compound  symmetry  case  functional  remark  result
(21-30)-oriented 8H-ZnS surface  -  top layer ZnS (out of Zn₃S₃), then Zn₂S₂ (out of Zn₃S₃) and Zn₂S₂  r2SCAN  -  surface energy 0.6 J/m2
C₉H₁₃EuN₄O₉  P-1  -  r2SCAN+rVV10  -  elastic constant (C11) 39.3 GPa; elastic constant (C12) 27.0 GPa; elastic constant (C13) 25.3 GPa; elastic constant (C22) 79.1 GPa; elastic constant (C23) 21.1 GPa; elastic constant (C33) 70.1 GPa
ZnInGaO₄  Cmcm  -  r2SCAN  -  field gradient Vzz (Zn) -6.51 ×10²¹ V/m²; field gradient's asymmetry (Zn) 0.96; quadrupole coupling size (Zn) 19.2 MHz; highest NQR line (Zn) 5.11 MHz; field gradient Vzz (In) -7.13 ×10²¹ V/m²; field gradient's asymmetry (In) 0.05
C₄H₈BrNO₂  P2₁2₁2₁  -  r2SCAN+rVV10 shifted to the HSE06 gap  -  refractive index at long wavelengths 1.64; electronic permittivity 2.70; refractive index at 589 nm 1.66; birefringence at long wavelengths 0.047; birefringence at 589 nm 0.049; Abbe number 51
ScNi4Si2  P42/mnm  -  r2SCAN  -  field gradient Vzz (Sc) -1.20 ×10²¹ V/m²; field gradient's asymmetry (Sc) 0.12; quadrupole coupling size (Sc) 6.38 MHz; highest NQR line (Sc) 1.37 MHz; field gradient Vzz (Ni) -1.69 ×10²¹ V/m²; field gradient's asymmetry (Ni) 0.56
Li₂ZnSnSe₄  Pc  -  r2SCAN  without LO-TO splitting  highest zone-center phonon frequency 350 cm-1
RuO₂(110) contact to Sb₂Te₃ monolayer  -  -  r2SCAN+rVV10  the sheet didn't stay whole  unrelaxed work of separation 0.586 J/m²; spacing 2.02 Å; work function of the contact 5.489 eV; change of vacuum level on adding the sheet -0.713 eV
Sr3Rh2Bi4  C2/m  -  HSE06  -  theoretical band gap 0.0 eV
ordered CuAlTe₀.₅S₁.₅  C2  -  r2SCAN  -  lattice thermal conductivity in its best direction at 300 K by the Boltzmann equation in r2SCAN 6.34 W/(m K)
NaAsBr4  C2/c  -  r2SCAN+rVV10  -  nearest neighbours (As–Br) 2.41 Å; nearest neighbours (Na–Br) 2.91 Å
PdTeO₃  P2₁/m  -  r2SCAN+rVV10  -  electron mass within layers 0.99 m_e; electron density of states mass 0.84 m_e; effective density of conduction states at 300 K 1.9e+19 per cm³; distance to the next conduction band 0.46 eV; hole mass 1.6 m_e; hole mass within layers 1.3 m_e
HgC₄N₂H₄Cl₂  C2/m  holes  HSE06 + SOC  -  Seebeck coefficient at 900 K (doping 1e+18 per cm³) 806 μV/K; Seebeck coefficient at 900 K (doping 1e+19 per cm³) 607 μV/K; Seebeck coefficient at 900 K (doping 1e+20 per cm³) 410 μV/K; Seebeck coefficient at 900 K (doping 1e+21 per cm³) 217 μV/K
Na5InSe4  P21/m  -  r2SCAN+rVV10  -  field gradient Vzz (In) -2.08 ×10²¹ V/m²; field gradient's asymmetry (In) 0.47; quadrupole coupling size (In) 38.8 MHz; highest NQR line (In) 6.35 MHz
Y0.75In0.25TaO4  P2/c  random alloy  r2SCAN  -  formation energy -3.3 eV/atom
non-crystalline Sb₅₅Te₃₅Se₁₀  -  -  r2SCAN+rVV10  a learned potential made the glass  harmonic heat capacity (100 K) 0.174 J/(g K); harmonic heat capacity (150 K) 0.191 J/(g K); harmonic heat capacity (200 K) 0.198 J/(g K); harmonic heat capacity (250 K) 0.202 J/(g K); harmonic heat capacity (300 K) 0.204 J/(g K); harmonic heat capacity (400 K) 0.206 J/(g K)
Y3Ir  Pnma  -  r2SCAN  -  bulk modulus 63 GPa
Ti₃AlN  Cmcm  -  r2SCAN  -  field gradient Vzz (Al) 2.87 ×10²¹ V/m²; field gradient's asymmetry (Al) 0.54; quadrupole coupling size (Al) 10.2 MHz; highest NQR line (Al) 2.91 MHz; field gradient Vzz (N) 0.76 ×10²¹ V/m²; field gradient's asymmetry (N) 0.43
YRuSi  Pnma  -  r2SCAN  -  formation energy -0.9 eV/atom
ordered CdSe₀.₅S₀.₅  P3m1  neodymium on the cadmium site (NdCd), lattice site 1a (0 0 0), growth environment most favourable for its incorporation  r2SCAN+rVV10 with HSE06 band edges  -  formation energy with Fermi level at valence band top (charge +1) -0.43 eV; formation energy with Fermi level at valence band top (charge 0) 1.28 eV
non-crystalline Ge₃₈S₃₈Te₂₄  -  -  r2SCAN with HSE06's shift  a learned potential made the glass  refractive index at 1550 nm 3.035
V4Al5  I4/mmm  -  r2SCAN  -  plasma frequency 2.77 eV; rms Fermi velocity 3.15 ×10⁵ m/s; resistivity times mean free path 21.8 ×10⁻¹⁶ Ω m²; lowest plasma frequency 2.36 eV; highest plasma frequency 3.44 eV; resistivity times mean free path along best axis 14.3 ×10⁻¹⁶ Ω m²
CaRuIrAs₂  I-4m2  -  r2SCAN  -  electrons per atom (filled shells, Ru 4d) 7.4; band centre from the Fermi level (filled shells, Ru 4d) -2.75 eV; electrons per atom (filled shells, Ir 5d) 8.0; band centre from the Fermi level (filled shells, Ir 5d) -3.54 eV; electrons per atom (filled shells, As 4s) 1.7; band centre from the Fermi level (filled shells, As 4s) -12.23 eV
Hf2AsSe2  R-3m  -  r2SCAN+rVV10  -  daylight through a 10 nm film 63 %; width of hyperbolic range 0.51 eV; mean interband ε2 from 800 to 2500 nm 6.5
SrAg₂SnF₈  P2/m  -  r2SCAN  -  electrons per atom (filled shells, F 2p) 5.7; band centre from the valence band top (filled shells, F 2p) -4.28 eV
Ba₆RuAu  R-3  -  r2SCAN  -  elastic constant (C15) -2.2 GPa
amorphous In14Ga8Te73Se5  -  -  r2SCAN+rVV10  a learned potential made the glass  harmonic heat capacity (100 K) 0.173 J/(g K); harmonic heat capacity (150 K) 0.191 J/(g K); harmonic heat capacity (200 K) 0.199 J/(g K); harmonic heat capacity (250 K) 0.203 J/(g K); harmonic heat capacity (300 K) 0.205 J/(g K); harmonic heat capacity (400 K) 0.207 J/(g K)
Ca2RuCu3Ge4  P-4m2  -  r2SCAN  -  field gradient Vzz (Ca) -0.52 ×10²¹ V/m²; field gradient's asymmetry (Ca) 0.28; quadrupole coupling size (Ca) 0.512 MHz; highest NQR line (Ca) 0.109 MHz; field gradient Vzz (Ru) -4.55 ×10²¹ V/m²; field gradient's asymmetry (Ru) 0.00
MnCoNi₂  I4/mmm  -  r2SCAN  -  magnetisation 1.75 T; spin polarisation at Fermi level -52 %
EuC₆  P6₃/mmc  -  PBEsol  -  plasma energy (carriers by spin, each) 3.2 eV; states at Fermi level (carriers by spin, each) 0.13 per eV per atom; electron phonon coupling lambda (carriers by spin, each) 0.64; transport electron phonon coupling (carriers by spin, each) 0.80
LiNb₂Cl₆  C2/m  -  r2SCAN+rVV10  -  net magnetic moment 0.0 μB/atom
Cs₂CuMnBr₆  P4/nmm  -  r2SCAN+U+rVV10  -  net magnetic moment 0.4 μB/atom
CsWO₂F₃  Imma  -  r2SCAN  -  theoretical least direct gap with spin-orbit coupling 4.46 eV